Calculated properties

Li$_2$PtPb (space group F$\bar{4}$3m, no. 216) by r²SCAN+rVV10 → net magnetic moment μ 0.00 Bohr magnetons per atom